orthorhombic SrCoO₂ [Pca2₁] by DFT (r2SCAN) → bulk elastic modulus 89 GPa